According to PET-MAD-S 1.6 (machine-learned potential), ordered Sn₀.₇₅Si₀.₂₅ (P3m1) has a volume of the unit cell (8 atoms) of 250.8 Å³.